Crystal, Space group, Theory, Remark, Result
LiGaCl4, I-4, r2SCAN+rVV10, -, volume of the unit cell 298.8 Å³; number of formula units Z 2; volume per atom 24.90 Å³
orthorhombic Mg₄Fe₆MoO₁₆, "Fmm2, orthorhombic", PBE+U, -, unit cell volume (Z = 4) 1604 Å³; volume per atom 14.85 Å³
Ag8Fe, I4/mmm, HSE12, not the ground state; doubtful, unit cell volume 315.7 Å³; number of atoms in the cell 18
tetragonal MgC₂, "I4/mmm, tetragonal", PBEsol, -, cell volume V 71.80 Å³; number of atoms in the cell 6
CuAu-ordered GaAlN₂, -, SevenNet-l3i5+D3(BJ) (machine-learned potential), -, volume of the conventional unit cell (4 atoms) 43.72 Å³
cubic Zr₂WN₄, "Fd3̄m, cubic", r²SCAN, -, unit cell volume (56 atoms) 715.1 Å³; volume per atom 12.77 Å³
GdRu2Si2, I4/mmm, r²SCAN, -, unit-cell volume 167.3 Å³; number of atoms in the cell 10; volume per atom 16.73 Å³
rhombohedral Sr₄Bi₃Mn₇AlO₂₄, "R3, rhombohedral", HSE06, -, unit cell volume (hexagonal axes) 1294 Å³; number of atoms in the cell 117